DFT results

## cubic KRbNaBiF6 [F-43m]
TM results
directionally averaged hole effective mass (harmonic mean): 5.219 m₀

## KRuIO6 [P312]
r2SCAN results
shortest I–O bond length: 1.92 Å
shortest Ru–O bond length: 1.98 Å
shortest K–O bond length: 2.75 Å